First-principles data

compound & symmetry & case & theory & remark & result & experiment \\
\hline
Ti3InB & #221 & - & r²SCAN & - & cell volume per atom 16 Å3/atom & - \\
Ba2ScAlS5 & #36 & - & r2SCAN+rVV10 and r2SCAN & - & band center of the strongest IR absorption 230 cm⁻¹; absolute infrared intensity of the most intense band 698 km/mol; total infrared intensity 4224 km/mol; highest polar LO phonon frequency 509 cm⁻¹ & - \\
Ca2Cu4GeSb3 & #115 & - & r²SCAN & - & ⟨V_Bader⟩(Ca) 14.6 Å^3; ⟨V_Bader⟩(Cu) 16.3 Å^3; ⟨V_Bader⟩(Ge) 22.0 Å^3; ⟨V_Bader⟩(Sb) 28.9 Å^3 & - \\
zinc orthosilicate & #122 & temperature: 300 & Boltzmann equation in the hybrid HSE06 & - & average κ_L at 300 K (HSE06, BTE) 12.47 W m⁻¹ K⁻¹; lattice thermal conductivity along the least conductive direction at 300 K (BTE, HSE06) 12.29 W m⁻¹ K⁻¹; lattice thermal conductivity anisotropy ratio κ_max/κ_min at 300 K (BTE, HSE06) 1.05; average phonon linewidth as a percentage of frequency at 300 K from a BTE calculation at the HSE06 level 1.25 %; off-diagonal share of the lattice thermal conductivity at 300 K in an HSE06 BTE calculation 2.09 % & - \\
Pb4Ga4GeS12 & #114 & - & r²SCAN & - & energy above the convex hull 6 meV atom⁻¹; E_coh per atom 3.68 eV/atom; D_calc 5.12 g/cm³; energy of formation including the spin-orbit interaction -0.687 eV/atom & density 5.281 g/cm³ (tetragonal, calculated from X-ray cell) \\
Mg2Sc2Nb & #139 & - & GGA-PBEsol & - & cell volume per atom 21 Å3/atom & - \\
Al2S3 & R-3c & - & r²SCAN & - & magnitude of C_Q(S) 7.24 MHz; max. NQR freq. (S) 3.77 MHz & - \\
K2CuAl3F12 & #166 & - & r²SCAN & - & energy above the convex hull 64 meV atom⁻¹; E_coh per atom 4.88 eV/atom; D_calc 3.15 g/cm³ & - \\
Mg2SeS & #166 & p-type carriers & r2SCAN + spin-orbit coupling & - & maximum PF/τ at 300 K 5.5 ×10¹⁰ W/(m K² s); maximum PF/τ at 600 K 19 ×10¹⁰ W/(m K² s); maximum PF/τ at 900 K 39 ×10¹⁰ W/(m K² s) & - \\
KPt2S3 & #166 & substitutional Cl impurity at the S site & r2SCAN with HSE06 band edges & - & no. of unpaired electrons for defect charge +1 0.00; no. of unpaired electrons for defect charge 0 1; no. of unpaired electrons for defect charge -1 0.00 & - \\
Bi2Cu2O2TeSe & #99 & (101)-oriented surface, terminated by Se over Cu, from the bulk band edges & r²SCAN & - & surface ionization potential (IP) 4.8 eV & - \\
Y5GeS5 & #12 & - & r²SCAN & - & single-crystal elastic constant C44 35.4 GPa; single-crystal elastic constant C55 58.3 GPa; single-crystal elastic constant C66 37.5 GPa; single-crystal elastic constant C15 -14.2 GPa; single-crystal elastic constant C25 1.2 GPa; single-crystal elastic constant C35 17.3 GPa & - \\
a-Hf0.81La0.13Si0.06O1.935 & - & - & r²SCAN & a learned potential made the glass & DC dielectric constant 18.259 & - \\
V4MoMn5 & #123 & - & PET-OMat-S (machine-learned potential) & - & bulk modulus B 221 GPa & - \\
In4Sn3O12 & #1 & In interstitial, in the growth that favours it most & r2SCAN with HSE06 band edges & further charges may be stable & defect formation energy at the valence band maximum (q = +3) -4.57 eV; defect formation energy at the valence band maximum (q = +2) -1.91 eV; defect formation energy at the valence band maximum (q = 0) 3.54 eV & - \\
rhombohedral InBO3(10-14) covered by fcc Cu(100) & - & - & r2SCAN+rVV10 & - & closest atomic contact across the interface 2.08 Å; interface dipole -0.485 eV & - \\